Calculated properties

crystal; symmetry; theory; result
Ti2RuNiBi2; I-42d; r2SCAN; "cell volume V 463.7 Å³; number of atoms in the cell 24; volume per atom 19.32 Å³"
monoclinic ordered BeZnTe0.5S1.5; Cm; PBEsol; cell volume V (16 atoms) 299.0 Å³